Crystal  Symmetry  Method  Volume of the unit cell [Å³]  Number of formula units Z
Li2InGaSe4  I-4  PET-OMat-S (machine-learned potential)  408.7  2